AuCu₂Zn (P4/mmm), neutral copper on the zinc site, 32-atom supercell
functional: LDA (VWN)
density of states within about 0.4 eV of the Fermi level: 0.301 states/eV per atom

Ta₃AlC₂ (P6₃/mmc), hafnium substituting for tantalum (3-fold site), 16.7% Hf doping
functional: WC
density of states within about 0.4 eV of the Fermi level: 0.298 states/eV per atom

CsCo3O6 (C2/m), neutral O vacancy (site 1 of 2), 30-atom cell
functional: PBEsol
density of states within about 0.4 eV of the Fermi level: 0.736 states/eV per atom
spin polarisation near the Fermi level: -52.02 %
net spin moment of the cell: 5.992 μB
largest spin moment on one atom: 0.595 μB

CaRuIrSi2 (I-4m2), neutral Ca vacancy, 25-atom cell
functional: LDA
density of states within about 0.4 eV of the Fermi level: 0.409 states/eV per atom

ordered In₂Se₀.₅S₀.₅ (C2/m)
functional: MS-B86bl
density of states within about 0.4 eV of the Fermi level: 0.264 states/eV per atom

D019 MoCo₃, aluminum substituting for molybdenum, 16.7% Al doping
functional: LDA
density of states within about 0.4 eV of the Fermi level: 1.082 states/eV per atom
net spin moment of the cell: 0.012 μB
largest spin moment on one atom: 0.002 μB

YMnCoGe2 (F222)
functional: LDA
density of states within about 0.4 eV of the Fermi level: 0.897 states/eV per atom
spin polarisation near the Fermi level: -17.75 %

LaYPS (R3m)
functional: HSEsol
density of states within about 0.4 eV of the Fermi level: 0.270 states/eV per atom

TiRh3 (Pm-3m), Bi substituting for Ti, 1 in 8
functional: PBEsol
density of states within about 0.4 eV of the Fermi level: 0.860 states/eV per atom

TaSn₃SSe₇ (P3m1), ε_biax = -1% in the (0001) plane
functional: BEEF-vdW
density of states within about 0.4 eV of the Fermi level: 0.237 states/eV per atom
energy relative to the unstrained cell: 1.991 meV/atom
mean in-plane stress, positive in tension: -1.186 GPa

HfZrTiTe₆ (R3)
functional: SCAN+rVV10
density of states within about 0.4 eV of the Fermi level: 0.387 states/eV per atom

AuAgSn (Imm2)
functional: r2SCAN
density of states within about 0.4 eV of the Fermi level: 0.347 states/eV per atom
Drude plasma energy (mean over directions): 7.020 eV
resistivity times mean free path, ρλ (mean over directions): 11.12 10⁻¹⁶ Ω m²

Pt₁₀SnPb (Pmmm), m/n superlattice, m = 1, n = 1
functional: MVS
density of states within about 0.4 eV of the Fermi level: 0.729 states/eV per atom

C₃Te₂ (Cmce), at p = 2 GPa
functional: rev-vdW-DF2
density of states within about 0.4 eV of the Fermi level: 0.311 states/eV per atom

La₆PS₅ (C2/m)
functional: r2SCAN+SOC
density of states within about 0.4 eV of the Fermi level: 0.494 states/eV per atom

ordered Ru₂ZnSn₀.₅Ge₀.₅ (P4/mmm)
functional: rev-vdW-DF2
density of states within about 0.4 eV of the Fermi level: 0.907 states/eV per atom

Cu₂ZnGeS₂Te₂ (Fmm2), bismuth substituting for germanium, 1 out of 4
functional: BEEF-vdW
density of states within about 0.4 eV of the Fermi level: 0.262 states/eV per atom

La₃PdAl₃Si₂ (P31m)
functional: HSE06
density of states within about 0.4 eV of the Fermi level: 0.385 states/eV per atom

TlAuSe (C2/m), bismuth substituting for selenium, 1 out of 12
functional: PBEsol
density of states within about 0.4 eV of the Fermi level: 0.162 states/eV per atom

Rh2PtAl4 (R-3m)
functional: PBEsol
density of states within about 0.4 eV of the Fermi level: 0.280 states/eV per atom
shear modulus (Hill average): 86.13 GPa
Young's modulus (Hill average): 221.7 GPa
elastic constant C11: 304.7 GPa
elastic constant C12: 116.0 GPa
elastic constant C13: 112.7 GPa

Ta4Nb4Ni3Pd (I4mm)
functional: HISS
density of states within about 0.4 eV of the Fermi level: 0.629 states/eV per atom
energy of mixing from TaNbPd and TaNbNi in the P4/nmm structure: 12.86 meV/atom

Cr₃MnGa₂ (P4mm), neutral gallium on the manganese site, 24-atom supercell
functional: PBEsol
remark: doubtful
density of states within about 0.4 eV of the Fermi level: 0.781 states/eV per atom
spin polarisation near the Fermi level: -5.44 %
net spin moment of the cell: 3.268 μB
largest spin moment on one atom: 1.108 μB

Ta₂Ag₉Ni (P4/mmm), lattice fixed to that of Ta₂Pt₉Ni
functional: LDA
density of states within about 0.4 eV of the Fermi level: 1.109 states/eV per atom

Al₈C₃N₄ (R3̄m), phosphorus substituting for carbon (6-fold site), 1 out of 9
functional: optPBE-vdW
density of states within about 0.4 eV of the Fermi level: 0.127 states/eV per atom

Mg₄Au₂In (R3̄m), neutral interstitial magnesium, 28-atom supercell
functional: LDA
density of states within about 0.4 eV of the Fermi level: 0.317 states/eV per atom

ruthenium triiodide (P6₃/mcm), cobalt substituting for ruthenium, 1 out of 6
functional: rVV10
density of states within about 0.4 eV of the Fermi level: 0.830 states/eV per atom
spin polarisation near the Fermi level: -6.43 %
net spin moment of the cell: 0.773 μB
largest spin moment on one atom: 0.447 μB

La₃Sn₄Bi (I4/mcm)
functional: r2SCAN+SOC
density of states within about 0.4 eV of the Fermi level: 0.541 states/eV per atom

Nb₆CN₅ (Amm2)
functional: HSEsol
density of states within about 0.4 eV of the Fermi level: 0.096 states/eV per atom

NbSi (Amm2)
functional: PBEsol
density of states within about 0.4 eV of the Fermi level: 0.438 states/eV per atom
energy relative to the Cmmm structure: -19.96 meV/atom

Sr₂IrPt₃Al₄ (P4̄m2), neutral platinum vacancy (4-fold site), 30-atom supercell
functional: PBEsol
density of states within about 0.4 eV of the Fermi level: 0.471 states/eV per atom

B2 TiRu (Pm3̄m), scandium substituting for ruthenium, 25% Sc doping
functional: BEEF-vdW
density of states within about 0.4 eV of the Fermi level: 0.971 states/eV per atom

ZrCu2Sn (P63/mmc), neutral Sn vacancy, 32-atom cell
functional: HISS
density of states within about 0.4 eV of the Fermi level: 0.219 states/eV per atom